Calculated properties

PET-OMAD-S (machine-learned potential) run on stannite Cu2HgSiTe4 (I-42m, #121) finished: lowest optical phonon at the zone centre (negative if imaginary) = 31.27 cm⁻¹, mean linear thermal expansion coefficient at 300 K = 7.096 10⁻⁶/K, mean Grüneisen parameter at 300 K = 0.796, heat capacity at constant pressure at 300 K = 191.36 J/(mol K), entropy at 298.15 K = 342.88 J/(mol K)